DFT results

[r²SCAN+U] Li2LaCu3Ru2O12 [Pn-3]: unit-cell volume = 408.4 Å³, number of formula units Z = 2
[r²SCAN] Sc2SiTe [R-3m]: volume of the conventional unit cell (hexagonal axes, 12 atoms) = 277.9 Å³
[GGA-PBE] ST12 germanium: unit cell volume (12 atoms) = 259.4 Å³
[PET-MAD-S 1.6 (machine-learned potential)] Cd8SeTe7 [#111]: unit cell volume (16 atoms) = 550.2 Å³
[r²SCAN+D4] VBrOF6 [P-1]: cell volume V (Z = 2) = 268.6 Å³, volume per atom = 14.92 Å³
[r²SCAN] Y4HfZrN6 [C2/m]: cell volume (24 atoms) = 324.2 Å³
[r²SCAN] Bi2Sn [#166]: unit cell volume (hexagonal axes, Z = 6) = 698.4 Å³, volume per atom = 38.80 Å³
[GGA-PBEsol] Ga5IrFe4 [#123]: cell volume V = 120.5 Å³, number of atoms in the cell = 10, volume per atom = 12.05 Å³